When PbIn2UBr8 (P-1) is calculated with r2SCAN+U, the unit-cell volume is 466.9 Å³ and the number of formula units Z is 1. When MnFePd3 (#141) is calculated with DFT (r2SCAN), the unit-cell volume (Z = 8) is 575.2 Å³. When Ba2Mn2FeCoP4 (#21) is calculated with DFT (PBEsol), the unit-cell volume is 347.5 Å³ and the number of atoms in the cell is 20. When LaPdGa6 (#123) is calculated with SevenNet-l3i5 (machine-learned potential), the unit-cell volume (Z = 1) is 156.7 Å³. We ran DFT-LDA on 2H delafossite copper indium oxide and found that its unit-cell volume is 106.3 Å³ and its number of atoms in the cell is 8. We ran DFT (r2SCAN) on Hf2TaC3 (#164) and found that its unit-cell volume is 71.82 Å³, its number of formula units Z is 1 and its volume per atom is 11.97 Å³. We ran SevenNet-0 (machine-learned potential) on Ta3NbCo4Ge4 (P-43m) and found that its unit-cell volume is 190.8 Å³ and its number of atoms in the cell is 12. When RbWO3 (P63/mmc) is calculated with r2SCAN+rVV10, the unit-cell volume (Z = 4) is 277.4 Å³. When Ba2PbZr3O9 (#5) is calculated with DFT (r2SCAN), the unit-cell volume is 445.0 Å³ and the number of atoms in the cell is 30. When TaRuFeTl (#216) is calculated with HISS, the unit-cell volume is 243.6 Å³ and the number of atoms in the cell is 16. When Mo2S3Se (Cm) is calculated with rev-vdW-DF2, the unit-cell volume (12 atoms) is 221.3 Å³ and the volume per atom is 18.44 Å³. When Al17P18H3 (#8) is calculated with DFT (r2SCAN), the unit-cell volume is 1495 Å³ and the number of atoms in the cell is 76. When perovskite potassium nickel trifluoride (#221) is calculated with RPBE, the unit-cell volume (5 atoms) is 71.20 Å³. We ran DFT (r2SCAN) on rock salt lanthanum arsenide (#225) and found that its unit-cell volume is 238.0 Å³ and its number of atoms in the cell is 8. When ZnSnBi2 (I-42d) is calculated with HISS, the unit-cell volume is 545.5 Å³ and the number of atoms in the cell is 16. We ran DFT (r2SCAN) on TmHO (#14) and found that its unit-cell volume (Z = 4) is 156.4 Å³. We ran DFT (r2SCAN) on Mg3Cd2ZnSe6 (#115) and found that its unit-cell volume (Z = 1) is 317.9 Å³. We ran DFT (r2SCAN) on Ag2B (#71) and found that its unit-cell volume (Z = 2) is 87.69 Å³. When PdNiSi4 (#166) is calculated with DFT (PBEsol), the unit-cell volume (hexagonal axes, 18 atoms) is 260.8 Å³. When Tl3AuTeO5 (#2) is calculated with r2SCAN+rVV10, the unit-cell volume (Z = 2) is 342.8 Å³. We ran DFT (PBEsol) on V2Si3C5 (#156) and found that its unit-cell volume is 107.9 Å³, its number of formula units Z is 1 and its volume per atom is 10.79 Å³. When Rb2HfS3 (#62) is calculated with r2SCAN+rVV10, the unit-cell volume (24 atoms) is 721.9 Å³. When NbMo2Cu (#40) is calculated with PET-OMAD-S (machine-learned potential), the unit-cell volume is 238.6 Å³ and the number of formula units Z is 4. When ordered Na0.5Li0.5Cl (#123) is calculated with PET-OMat-S (machine-learned potential), the unit-cell volume (4 atoms) is 81.60 Å³. We ran DFT (PBEsol) on MnFe3N4 (#42) and found that its unit-cell volume (32 atoms) is 292.9 Å³. When NaTl8 (P6/mmm) is calculated with DFT (r2SCAN), the unit-cell volume (9 atoms) is 267.9 Å³ and the volume per atom is 29.77 Å³. When ZrTa2PdZn2 (#107) is calculated with r2SCAN+D3(BJ)-ATM, the unit-cell volume (Z = 4) is 399.9 Å³. When Au2Cu (I4/mmm) is calculated with DFT-LDA, the unit-cell volume is 88.80 Å³ and the number of formula units Z is 2. We ran r2SCAN+rVV10 on VP (P63/mmc) and found that its unit-cell volume is 114.4 Å³ and its number of formula units Z is 4. When NbRu3O8 (Cmmm) is calculated with MACE-MPA-0 (machine-learned potential), the unit-cell volume (Z = 2) is 270.0 Å³. When BaLa5Ga3 (P1) is calculated with DFT (r2SCAN), the unit-cell volume (Z = 8) is 2429 Å³. When cubic Laves phase NaPt2 is calculated with MS-PBEl, the unit-cell volume (24 atoms) is 418.0 Å³.